Computed values

With PBEsol+DMFT at 600 K, paramagnetic, we obtain for Ruddlesden-Popper Sr2FeO4 (double counting: following, bands: pbesol, kelvin: 600) a gap in the paramagnetic DMFT spectral function of 0.0 eV, a largest persistent on-site moment along one axis in the paramagnetic DMFT solution of 3.74 Bohr magnetons and a largest instantaneous local magnetic moment along one axis from DMFT of 3.902 Bohr magnetons. With PBEsol+DMFT at 600 K with a fixed double counting, paramagnetic, we obtain for NiAs-type RhBi (double counting: fixed, kelvin: 600) a gap in the paramagnetic DMFT spectral function of 0.0 eV, a m*/m_DFT from DMFT of 1.10, a DMFT Sommerfeld coefficient Cel/T per formula unit of 3.3 mJ/(mol K²), a largest persistent on-site moment along one axis in the paramagnetic DMFT solution of 0.05 Bohr magnetons and a largest instantaneous local magnetic moment along one axis from DMFT of 1.14 Bohr magnetons. Experiment gives RhBi (B8_1, P63/mmc) a band gap of 0 eV (a metal, no gap). With PBEsol+DMFT at 600 K with a fixed double counting, paramagnetic, we obtain for LiFe6Ge6 (space group P6/mmm) (double counting: fixed, bands: pbesol, kelvin: 600) a gap in the paramagnetic DMFT spectral function of 0.0 eV, a m*/m_DFT from DMFT of 3.08, a DMFT Sommerfeld coefficient Cel/T per formula unit of 220.7 mJ/(mol K²), a largest persistent on-site moment along one axis in the paramagnetic DMFT solution of 1.24 Bohr magnetons and a largest instantaneous local magnetic moment along one axis from DMFT of 2.04 Bohr magnetons. Calculations on MgTi2Se4 (space group Fd-3m) (double counting: fixed, bands: pbesol, kelvin: 600) with PBEsol+DMFT at 600 K with a fixed double counting, paramagnetic yield a gap in the paramagnetic DMFT spectral function of 0.0 eV, a m*/m_DFT from DMFT of 2.42, a DMFT Sommerfeld coefficient Cel/T per formula unit of 71.1 mJ/(mol K²), a largest persistent on-site moment along one axis in the paramagnetic DMFT solution of 0.83 Bohr magnetons and a largest instantaneous local magnetic moment along one axis from DMFT of 1.57 Bohr magnetons. Calculations on YScFe2Si2 (space group P4/nmm) (double counting: fixed, bands: r2scan, kelvin: 600) with r²SCAN+DMFT at 600 K with a fixed double counting, paramagnetic yield a gap in the paramagnetic DMFT spectral function of 0.0 eV, a largest persistent on-site moment along one axis in the paramagnetic DMFT solution of 1.10 Bohr magnetons and a largest instantaneous local magnetic moment along one axis from DMFT of 2.02 Bohr magnetons. Calculations on NaMn3S6 (space group P-3m1) with r²SCAN+DMFT at 600 K with a fixed double counting, paramagnetic yield a gap in the paramagnetic DMFT spectral function of 0.0 eV, a largest instantaneous local magnetic moment along one axis from DMFT of 3.13 Bohr magnetons and a DMFT persistent local moment of 2.85 Bohr magnetons. Calculations on Ac5Rh2 (space group C2/c) with r²SCAN+DMFT at 600 K with a fixed double counting, paramagnetic yield a gap in the paramagnetic DMFT spectral function of 0.0 eV, a m*/m_DFT from DMFT of 1.00, a DMFT Sommerfeld coefficient Cel/T per formula unit of 17.9 mJ/(mol K²), a largest instantaneous local magnetic moment along one axis from DMFT of 1.11 Bohr magnetons and a largest persistent on-site moment along one axis in the paramagnetic DMFT solution of 0.00 Bohr magnetons. Calculations on Co2GaGe (space group P-6m2) (double counting: fixed, bands: pbesol, kelvin: 600) with PBEsol+DMFT at 600 K with a fixed double counting, paramagnetic yield a gap in the paramagnetic DMFT spectral function of 0.0 eV, a m*/m_DFT from DMFT of 1.80, a DMFT Sommerfeld coefficient Cel/T per formula unit of 26.8 mJ/(mol K²), a DMFT persistent local moment of 0.40 Bohr magnetons and a largest instantaneous local magnetic moment along one axis from DMFT of 1.42 Bohr magnetons. Calculations on Fe6CoSi (space group R3m) (double counting: fixed, bands: r2scan, kelvin: 600) with r²SCAN+DMFT at 600 K with a fixed double counting, paramagnetic yield a gap in the paramagnetic DMFT spectral function of 0.0 eV, a largest persistent on-site moment along one axis in the paramagnetic DMFT solution of 2.26 Bohr magnetons and a largest instantaneous local magnetic moment along one axis from DMFT of 2.57 Bohr magnetons. Calculations on Co7Al6 (space group I4/mmm) (double counting: fixed, bands: pbesol, kelvin: 600) with PBEsol+DMFT at 600 K with a fixed double counting, paramagnetic yield a gap in the paramagnetic DMFT spectral function of 0.0 eV, a m*/m_DFT from DMFT of 1.97, a DMFT Sommerfeld coefficient Cel/T per formula unit of 47.1 mJ/(mol K²), a largest persistent on-site moment along one axis in the paramagnetic DMFT solution of 0.64 Bohr magnetons and a largest instantaneous local magnetic moment along one axis from DMFT of 1.49 Bohr magnetons. Calculations on Sr2FeGaAsO3 (space group P4/nmm) (double counting: following, bands: r2scan, kelvin: 600) with r²SCAN+DMFT at 600 K, paramagnetic yield a gap in the paramagnetic DMFT spectral function of 0.0 eV, a DMFT persistent local moment of 2.23 Bohr magnetons and an instantaneous local moment from dynamical mean-field theory of 2.68 Bohr magnetons. Calculations on Ni4Pd11In (space group I4/mmm) (double counting: fixed, kelvin: 600) with PBEsol+DMFT at 600 K with a fixed double counting, paramagnetic yield a gap in the paramagnetic DMFT spectral function of 0.0 eV, a largest persistent on-site moment along one axis in the paramagnetic DMFT solution of 0.80 Bohr magnetons and a largest instantaneous local magnetic moment along one axis from DMFT of 1.06 Bohr magnetons.